Calculated properties

[PET-OMAD-S (machine-learned potential)] hexagonal LuPtP in P-6m2: enthalpy of formation = -1.29 eV/atom
[r²SCAN+rVV10] rhombohedral TlLa2I2 in R-3m: enthalpy of formation = -1.19 eV/atom
[r²SCAN+rVV10] orthorhombic NaTh2P3 in Immm: enthalpy of formation = -1.35 eV/atom
[r²SCAN+D3(BJ)] trigonal Hf2NbSe2Te4 in P3m1: enthalpy of formation = -0.99 eV/atom
[r²SCAN+rVV10] monoclinic C2H8I2N4S2 in C2/c: enthalpy of formation = -0.25 eV/atom
[DFT-PBEsol] orthorhombic CuNiAlB2 in Cmmm, superlattice, 1/1 stacking: enthalpy of formation = 0.00 eV/atom
[r²SCAN+U+rVV10] triclinic CoF2·2H2O in P-1: enthalpy of formation = -1.51 eV/atom
[r²SCAN+U] orthorhombic Ba3AcMn2O8 in Amm2: enthalpy of formation = -2.83 eV/atom
[rev-vdW-DF2] tetragonal ordered TaIn0.5Al0.5 in I-4m2: enthalpy of formation = 0.12 eV/atom
[DFT-HSE06] AuCu2GeTe4 in Aem2 (remark: doubtful: it includes the strain energy of another functional's geometry): enthalpy of formation = -0.15 eV/atom
[DFT-r2SCAN] W0.733Mo0.267C in P-6m2, random alloy: enthalpy of formation = -0.17 eV/atom
[DFT-r2SCAN] tetragonal LiBaMgRuSi in P4/nmm: enthalpy of formation = -0.34 eV/atom
[DFT (LDA)] MnRu3Al2 in P4/mmm (remark: not the ground state; doubtful: it includes the strain energy of another functional's geometry): enthalpy of formation = -0.37 eV/atom
[DFT-HSE06] tetragonal YZrZn2 in P4/mmm: enthalpy of formation = -0.31 eV/atom
[GAM] ZnAl4As4S in R3m: enthalpy of formation = -0.01 eV/atom
[HSEsol] triclinic ordered Ba1.875Sr0.125SnTe3 in P1: enthalpy of formation = -1.41 eV/atom
[r²SCAN+rVV10] orthorhombic Ba3Zr2S7 in Pnma: enthalpy of formation = -2.21 eV/atom
[DFT-PBEsol] rhombohedral Ca2PCl in R-3m: enthalpy of formation = -1.70 eV/atom
[r²SCAN+rVV10] monoclinic Co2HfTe3 in P21/m: enthalpy of formation = -0.43 eV/atom
[SevenNet-l3i5 (machine-learned potential)] orthorhombic CaGa2S2Se2 in Cccm: enthalpy of formation = -1.05 eV/atom
[DFT-HSE06] monoclinic HfNbTi2C4 in Cm (remark: doubtful: it includes the strain energy of another functional's geometry): enthalpy of formation = -0.95 eV/atom
[DFT-r2SCAN] tetragonal VWCr2 in P4/mmm: enthalpy of formation = 0.06 eV/atom
[DFT-r2SCAN] rhombohedral RaSrBiAsO6 in R3: enthalpy of formation = -2.06 eV/atom
[DFT-r2SCAN] monoclinic Ti4V2Ge3C3 in C2/c: enthalpy of formation = -0.77 eV/atom